{"compound": "trigonal Sc5FeTe6", "space_group": "P-31m, no. 162", "method": "PBEsol+SOC", "calculated band gap [eV]": 0.00}
{"compound": "rhombohedral Ga4AlBN6", "space_group": "R3, no. 146", "system": "at a pressure of 6 GPa", "method": "DD-PBE0+SOC", "calculated band gap [eV]": 4.56}
{"compound": "ullmannite-type IrBiS", "method": "HSE", "calculated band gap [eV]": 1.39}
{"compound": "orthorhombic K3TaS4", "space_group": "Pnma, no. 62", "method": "HSE", "calculated band gap [eV]": 3.73}
{"compound": "rhombohedral ordered InP0.75Sb0.25", "space_group": "R3m, no. 160", "system": "constrained to the In4P3As lattice", "method": "GGA-PBEsol", "calculated band gap [eV]": 0.00}
{"compound": "trigonal Ga4NP2Sb", "space_group": "P3m1, no. 156", "system": "uniaxial strain ∥ [1-100]: +2%", "method": "TM", "calculated band gap [eV]": 0.00}
{"compound": "orthorhombic ZrVW", "space_group": "Imma, no. 74", "method": "r2SCAN+rVV10", "calculated band gap [eV]": 0.00}
{"compound": "tetragonal GdTb(PO4)2", "space_group": "I-4m2, no. 119", "method": "HSE", "remark": "4f levels left out", "calculated band gap [eV]": 7.73}